MnPt5 intermetallic [P4/mmm, #123] by HSE06 (remark: not the ground state) => M_tot 2.99 μB per formula unit
cesium potassium manganese selenide CsK2MnSe4 [I-42m, #121] by optB86b-vdW+U+SOC (remark: another spin order may be lower) => magnetic moment 2.02 μB/formula unit
barium platinum titanium oxide Ba6PtTi2O11 [Immm, #71] by r2SCAN+rVV10 => magnetic moment per formula unit 0.00 μB
Sc6RuCo intermetallic [I4/mmm, #139] by PBEsol => total spin moment 1.05 μB/formula unit
cesium silver cerium fluoride CsAg2CeF8 [I422, #97] by r²SCAN => magnetic moment 1.00 μB per formula unit
CuIn3Te5 [Fdd2] by r2SCAN+rVV10 => total magnetic moment 0.00 μB/formula unit
Ni3Ti-type ZrPt3 by PBE => magnetic moment per formula unit 0.00 μB
thortveitite-type indium disilicate by r2SCAN+rVV10 => total spin moment 0.00 μB per formula unit
eulytite-type bismuth germanate by HSE06 => total magnetic moment per formula unit 0.00 μB
CeNiGa intermetallic [P-62m, #189] by PBEsol => total magnetic moment 0.00 μB per formula unit
calcium nickel ruthenium carbide Ca4Ni2RuC5 [C2, #5] by r²SCAN => total magnetic moment 0.00 μB per formula unit
Mg5Zn3O8 [P4/mmm] by r²SCAN => total magnetic moment per formula unit 0.00 μB
Ru2Co4PtGeSi4 [I4mm, #107] by r²SCAN (remark: another spin order may be lower) => magnetic moment 3.46 μB per formula unit
cobalt gallium germanide Co4Ga3Ge [P4/mmm, #123] by r²SCAN => net moment per formula unit 2.36 μB
magnesium copper arsenide MgCuAs [I-4c2, #120] by r²SCAN => net magnetic moment 0.00 μB per formula unit
cesium mercury chromium chloride Cs2HgCrCl6 [I4/mmm, #139] by r2SCAN+U+rVV10 => net moment m per formula unit 0.00 Bohr magnetons
NdCu2In intermetallic [Fm-3m, #225] by PBEsol+SOC (remark: other calculations of this phase find no net moment) => total spin moment 3.23 μB per formula unit
SrLaAuPb intermetallic [F-43m, #216] by r2SCAN+rVV10 => total magnetic moment 0.00 μB per formula unit
Ba2SeI2 [R-3m, #166] by r2SCAN+rVV10 => total magnetic moment 0.00 μB per formula unit
La2Sc2Ge2H [I4/mmm, #139] by r²SCAN => magnetic moment per formula unit 2.62 μB
lanthanum cobalt platinum oxide La2CoPtO6 [P2_1/c, #14] by r2SCAN+U => total spin moment 0.00 μB per formula unit
potassium manganese chloride K6MnCl8 [Fm-3m, #225] by HSE06 (remark: another spin order may be lower) => net moment 5.00 μB/formula unit
Rb2MoBr5I [I4mm, #107] by AM05 (remark: other calculations of this phase find no net moment) => net magnetic moment 2.00 μB per formula unit
Co3Ir intermetallic [P-6m2, #187] by HSE06 (remark: doubtful: the cells may be in different spin or electronic states, so their differences needn't come from the stated change) => magnetic moment 6.78 μB per formula unit
honeycomb sodium iridate by PBE0 => net moment 1.00 μB/formula unit
Ac3In11 intermetallic [Immm, #71] by r2SCAN+rVV10 => net magnetic moment 0.00 μB/formula unit
gadolinium bismuth vanadium oxide GdBiV2O8 [I-4m2, #119] by r²SCAN (remark: the magnetic order is undecided) => magnetic moment per formula unit 7.00 μB
Mn2SeTe [P4mm, #99] by rev-vdW-DF2 (remark: another spin order may be lower) => magnetic moment 2.89 μB/formula unit
FePd3Cu [Cmcm] by r²SCAN => total magnetic moment 4.14 μB per formula unit
WOs intermetallic [Pnma, #62] by PBE => net moment 0.00 μB/formula unit
Hf6Ga3Ge6SiTe2 [I-4m2, #119] by r2SCAN+rVV10 => total spin moment 0.00 μB/formula unit
yttrium nickel germanide YNi4Ge2 [P4_2/mnm, #136] by r²SCAN => magnetic moment 0.00 μB/formula unit